Calculations on AgAuSn8 (space group No. 21) with SevenNet-0 (machine-learned potential) yield a cell volume of 533.6 Å³, a number of formula units Z of 2 and a volume per atom of 26.68 Å³.

Calculations on Mg2ZnO3 (space group No. 15) with DFT (PBEsol) yield a cell volume (24 atoms) of 227.3 Å³.

With DFT (PBE), we obtain for AuGaSe2 (space group No. 156) a cell volume (4 atoms) of 106.8 Å³.

Calculations on Mn6CoRh (space group No. 123) with r2SCAN meta-GGA yield a cell volume (8 atoms) of 107.1 Å³.

With SevenNet-0 (machine-learned potential), we obtain for CrFeHgZn (space group No. 99) (remark: not the ground state) a cell volume (Z = 1) of 58.93 Å³.

With HSE06 hybrid DFT, we obtain for Fe3V2O8 (space group Cmc21) a cell volume (Z = 4) of 551.2 Å³.

Calculations on HfSi (space group No. 216) with HSE06+D3 yield a cell volume (Z = 4) of 215.6 Å³.

With DFT (PBEsol), we obtain for Pb3W2N6 (space group No. 139) a cell volume (Z = 2) of 332.5 Å³ and a volume per atom of 15.12 Å³.